{"formula": "Mo13Ti3", "sg": "Amm2", "xc": "r2SCAN meta-GGA", "ΔHf [eV atom⁻¹]": -0.1}
{"formula": "Cs5Ga3Se7", "sg": "C2/m", "xc": "r²SCAN+rVV10", "ΔHf [eV atom⁻¹]": -1.2}
{"formula": "NiPdSiSr", "sg": "P-6m2", "xc": "GGA-PBEsol", "ΔHf [eV atom⁻¹]": -0.6}
{"formula": "In2Ta3Ti3", "sg": "I4mm", "xc": "GGA-PBEsol", "ΔHf [eV atom⁻¹]": -0.1}
{"formula": "Al2As2InP", "sg": "Immm", "xc": "AM05", "ΔHf [eV atom⁻¹]": -0.2}
{"formula": "La3Zn2", "sg": "Immm", "xc": "rev-vdW-DF2", "remark": "doubtful: it includes the strain energy of another functional's geometry", "ΔHf [eV atom⁻¹]": -0.2}
{"formula": "SbSe2", "sg": "P-3m1", "xc": "HSE06+D3(BJ)", "remark": "doubtful: it includes the strain energy of another functional's geometry", "ΔHf [eV atom⁻¹]": -0.1}
{"formula": "LiNOZr", "sg": "Pmmn", "xc": "GGA-PBEsol", "ΔHf [eV atom⁻¹]": -2.2}
{"formula": "C16H14Cl2O3", "sg": "P21", "xc": "r²SCAN+rVV10", "ΔHf [eV atom⁻¹]": -0.2}
{"formula": "Ag4Al5Zn2", "sg": "C2/m", "xc": "r2SCAN meta-GGA", "ΔHf [eV atom⁻¹]": 0.0}
{"formula": "TlAgCd2Se4", "sg": "I-42m", "xc": "r2SCAN meta-GGA", "ΔHf [eV atom⁻¹]": -0.5}
{"formula": "AgCeRbS3", "sg": "Cmcm", "xc": "r²SCAN+rVV10", "ΔHf [eV atom⁻¹]": -1.5}
{"formula": "BaLi2SeSiTe3", "sg": "Cm", "xc": "GGA-PBEsol", "ΔHf [eV atom⁻¹]": -1.0}
{"formula": "Ba5Ru2O9(O2)", "sg": "C2/c", "xc": "r2SCAN meta-GGA", "ΔHf [eV atom⁻¹]": -2.3}
{"formula": "AsP3", "sg": "Pm", "xc": "r²SCAN+rVV10", "ΔHf [eV atom⁻¹]": 0.1}
{"formula": "Ir3Sb4Sr2", "sg": "Fmmm", "xc": "r2SCAN meta-GGA", "ΔHf [eV atom⁻¹]": -0.5}
{"formula": "AgCo2Ga2", "sg": "P-3m1", "xc": "HSE06 hybrid DFT", "remark": "doubtful", "ΔHf [eV atom⁻¹]": 0.0}
{"formula": "Hf3N3Y", "sg": "P6/mmm", "xc": "r2SCAN meta-GGA", "ΔHf [eV atom⁻¹]": -1.4}
{"formula": "Cu4LiRh", "sg": "F-43m", "xc": "PET-MAD-S 1.6 (machine-learned potential)", "ΔHf [eV atom⁻¹]": 0.0}
{"formula": "BaLaSn", "sg": "I4/mmm", "xc": "r2SCAN meta-GGA", "ΔHf [eV atom⁻¹]": -0.7}
{"formula": "AlLi2LuO4", "sg": "I-42m", "xc": "r2SCAN meta-GGA", "ΔHf [eV atom⁻¹]": -3.0}
{"formula": "Sc4MnZn3", "sg": "P4/mmm", "xc": "r2SCAN meta-GGA", "ΔHf [eV atom⁻¹]": -0.3}
{"formula": "La2Co3IrP4", "sg": "P-4m2", "xc": "r2SCAN meta-GGA", "ΔHf [eV atom⁻¹]": -1.0}
{"formula": "UAl3", "sg": "Pm-3m", "xc": "r²SCAN-L", "ΔHf [eV atom⁻¹]": -0.4, "measured": "formation enthalpy -114.3 kJ/mol"}